Calculated properties

Sr₂Co₄GaSi₃ in P4mm, tetragonal / r2SCAN / plasma energy ħω_p: 3.17 eV / square root of the mean-square Fermi velocity: 4.20 ×10⁵ m/s / product of resistivity and mean free path: 21.9 ×10⁻¹⁶ Ω m² / lowest Drude plasma frequency: 3.01 eV / plasma frequency along the direction where it is highest: 3.48 eV / resistivity–mean free path product along the best axis: 20.5 ×10⁻¹⁶ Ω m²
Ca3Zn3Al in Cmcm / r2SCAN / plasma energy ħω_p: 3.44 eV / square root of the mean-square Fermi velocity: 4.48 ×10⁵ m/s / product of resistivity and mean free path: 20.3 ×10⁻¹⁶ Ω m² / lowest Drude plasma frequency: 2.28 eV / plasma frequency along the direction where it is highest: 4.33 eV / resistivity–mean free path product along the best axis: 12.8 ×10⁻¹⁶ Ω m²
Y₂PtAu₃Ga₄ in P-4m2, tetragonal / r2SCAN / plasma energy ħω_p: 5.19 eV / square root of the mean-square Fermi velocity: 6.64 ×10⁵ m/s / product of resistivity and mean free path: 12.5 ×10⁻¹⁶ Ω m² / lowest Drude plasma frequency: 4.31 eV / plasma frequency along the direction where it is highest: 5.58 eV / resistivity–mean free path product along the best axis: 10.8 ×10⁻¹⁶ Ω m²
Sr₂MgAu₄Ga₃ in P-4m2, tetragonal / r2SCAN / plasma energy ħω_p: 4.73 eV / square root of the mean-square Fermi velocity: 5.89 ×10⁵ m/s / product of resistivity and mean free path: 14.1 ×10⁻¹⁶ Ω m² / lowest Drude plasma frequency: 3.86 eV / plasma frequency along the direction where it is highest: 5.11 eV / resistivity–mean free path product along the best axis: 11.8 ×10⁻¹⁶ Ω m²
BaZn₂GaSn in I4mm, tetragonal / r2SCAN / plasma energy ħω_p: 4.54 eV / square root of the mean-square Fermi velocity: 7.50 ×10⁵ m/s / product of resistivity and mean free path: 19.1 ×10⁻¹⁶ Ω m² / lowest Drude plasma frequency: 3.95 eV / plasma frequency along the direction where it is highest: 4.80 eV / resistivity–mean free path product along the best axis: 18.1 ×10⁻¹⁶ Ω m²
La3Rh4Si4 in I-43m / r2SCAN / plasma energy ħω_p: 2.11 eV / square root of the mean-square Fermi velocity: 1.96 ×10⁵ m/s / product of resistivity and mean free path: 23.7 ×10⁻¹⁶ Ω m²
Ta₄Nb₂W₅ in P-1, triclinic / r2SCAN / plasma energy ħω_p: 6.26 eV / square root of the mean-square Fermi velocity: 5.53 ×10⁵ m/s / product of resistivity and mean free path: 8.00 ×10⁻¹⁶ Ω m² / lowest Drude plasma frequency: 5.85 eV / plasma frequency along the direction where it is highest: 6.61 eV / resistivity–mean free path product along the best axis: 7.03 ×10⁻¹⁶ Ω m²
Ca₂Bi₄Sb in I4/mmm, tetragonal / r2SCAN+rVV10 / plasma energy ħω_p: 6.24 eV / square root of the mean-square Fermi velocity: 10.1 ×10⁵ m/s / product of resistivity and mean free path: 13.4 ×10⁻¹⁶ Ω m² / lowest Drude plasma frequency: 5.21 eV / plasma frequency along the direction where it is highest: 6.69 eV / resistivity–mean free path product along the best axis: 11.8 ×10⁻¹⁶ Ω m²